1. La2MgPtSe5 (space group P21): PET-MAD, harmonic, at constant volume, on a structure that the potential relaxed and DFT didn't MLIP harmonic CV(298 K) 216.0 J/(mol K)
2. Ir2Au3 (space group Pmmn): PET-MAD, harmonic, at constant volume, on a structure that the potential relaxed and DFT didn't MLIP harmonic CV(298 K) 122.0 J/(mol K)
3. Sc3PtCu2 (space group P-3m1): a learned potential, harmonic, at constant volume, without any electrons' part, on a structure that the potential relaxed and DFT didn't MLIP harmonic CV(298 K) 142.2 J/(mol K)
4. Au2Ir2Te5 (space group Pm): PET-MAD, harmonic, at constant volume, on a structure that the potential relaxed and DFT didn't MLIP harmonic CV(298 K) 217.8 J/(mol K)
5. Ta₅Si₃N (space group P6₃/mcm): a learned potential, harmonic, at constant volume, without any electrons' part, on a structure that the potential relaxed and DFT didn't MLIP harmonic CV(298 K) 193.5 J/(mol K)
6. FeVO₄ (space group C2/m): a learned potential, harmonic, at constant volume, on a structure that the potential relaxed and DFT didn't MLIP harmonic CV(298 K) 110.4 J/(mol K)
7. Ga₂IrO₅ (space group C2/m): PET-MAD, harmonic, at constant volume, on a structure that the potential relaxed and DFT didn't MLIP harmonic CV(298 K) 144.8 J/(mol K)
8. GdIrO3 (space group Cmcm): PET-OMat, harmonic, at constant volume, on a structure that the potential relaxed and DFT didn't MLIP harmonic CV(298 K) 98.5 J/(mol K)
9. Pt₄CuSb₃ (space group P6₃/mmc): PET-MAD, harmonic, at constant volume, on a structure that the potential relaxed and DFT didn't MLIP harmonic CV(298 K) 193.6 J/(mol K)
10. AlSi3N5 (space group P21/m): PET-MAD, harmonic, at constant volume, on a structure that the potential relaxed and DFT didn't MLIP harmonic CV(298 K) 123.3 J/(mol K)
11. CuAuCrO5 (space group Cmme): PET-OMat, harmonic, at constant volume, on a structure that the potential relaxed and DFT didn't MLIP harmonic CV(298 K) 151.2 J/(mol K)
12. BaTiP₂ (space group Pnma): PET-MAD, harmonic, at constant volume, on a structure that the potential relaxed and DFT didn't MLIP harmonic CV(298 K) 91.2 J/(mol K)
13. Au₂Al₃Si₅ (space group P2/c): PET-MAD, harmonic, at constant volume, on a structure that the potential relaxed and DFT didn't MLIP harmonic CV(298 K) 215 J/(mol K)
14. Cd₃Be₂O₅ (space group Pca2₁): PET-MAD, harmonic, at constant volume, on a structure that the potential relaxed and DFT didn't MLIP harmonic CV(298 K) 185 J/(mol K)
15. CdGe₂Te₂I₂ (space group P3̄m1): a learned potential, harmonic, at constant volume, without any electrons' part, on a structure that the potential relaxed and DFT didn't MLIP harmonic CV(298 K) 170.8 J/(mol K)
16. MgMnScO4 (space group P2/m): PET-OMat, harmonic, at constant volume, on a structure that the potential relaxed and DFT didn't MLIP harmonic CV(298 K) 134.4 J/(mol K)
17. AgBiRuO₄ (space group Pnma): PET-OMat, harmonic, at constant volume, on a structure that the potential relaxed and DFT didn't MLIP harmonic CV(298 K) 148.4 J/(mol K)
18. Rb₂Sb₃Te₆ (space group C2/m): a learned potential, harmonic, at constant volume, without any electrons' part, on a structure that the potential relaxed and DFT didn't MLIP harmonic CV(298 K) 270 J/(mol K)
19. Al₂TiTe₅ (space group C2/m): PET-OMat, harmonic, at constant volume, on a structure that the potential relaxed and DFT didn't MLIP harmonic CV(298 K) 188.8 J/(mol K)
20. Pd₅Al₆ (space group P3̄m1): a learned potential, harmonic, at constant volume, without any electrons' part, on a structure that the potential relaxed and DFT didn't MLIP harmonic CV(298 K) 252 J/(mol K)
21. BaLaSbO5 (space group P21/c): PET-OMat, harmonic, at constant volume, on a structure that the potential relaxed and DFT didn't MLIP harmonic CV(298 K) 164.8 J/(mol K)
22. Ta₅Ge (space group P3̄c1): PET-MAD, harmonic, at constant volume, on a structure that the potential relaxed and DFT didn't MLIP harmonic CV(298 K) 144.0 J/(mol K)
23. Bi15SbO24 (space group P1): a learned potential, harmonic, at constant volume, without any electrons' part, on a structure that the potential relaxed and DFT didn't MLIP harmonic CV(298 K) 824 J/(mol K)
24. Zr₂PtSb₄ (space group P2₁/m): PET-MAD, harmonic, at constant volume, on a structure that the potential relaxed and DFT didn't MLIP harmonic CV(298 K) 168.7 J/(mol K)
25. SrRu₂O₄ (space group I4₁/amd): PET-MAD, harmonic, at constant volume, on a structure that the potential relaxed and DFT didn't MLIP harmonic CV(298 K) 139.3 J/(mol K)
26. ZnSe₂ (space group P4̄2₁m): a learned potential, harmonic, at constant volume, without any electrons' part, on a structure that the potential relaxed and DFT didn't MLIP harmonic CV(298 K) 70.8 J/(mol K)
27. NaMg5CdInO8 (space group Immm): a learned potential, harmonic, at constant volume, on a structure that the potential relaxed and DFT didn't MLIP harmonic CV(298 K) 314 J/(mol K)
28. Zr₄Zn₂O (space group C2/m): a learned potential, harmonic, at constant volume, without any electrons' part, on a structure that the potential relaxed and DFT didn't MLIP harmonic CV(298 K) 160.3 J/(mol K)
29. TaFe₂Rh (space group P4/mmm): PET-OMat, harmonic, at constant volume, on a structure that the potential relaxed and DFT didn't MLIP harmonic CV(298 K) 93.6 J/(mol K)
30. Nb₅B₃ (space group Amm2): a learned potential, harmonic, at constant volume, without any electrons' part, on a structure that the potential relaxed and DFT didn't MLIP harmonic CV(298 K) 158.4 J/(mol K)
31. LiSi₃P₃ (space group Pbam): a learned potential, harmonic, at constant volume, without any electrons' part, on a structure that the potential relaxed and DFT didn't MLIP harmonic CV(298 K) 143.5 J/(mol K)
32. Zn₂GaAl₂ (space group I4/mmm): a learned potential, harmonic, at constant volume, without any electrons' part, on a structure that the potential relaxed and DFT didn't MLIP harmonic CV(298 K) 119.0 J/(mol K)